| crystal | space group | functional | magnetic moment [μB per formula unit] |
|---|---|---|---|
| tetragonal Al2RuSi | I-4, no. 82 | DFT (r2SCAN) | 0.00 |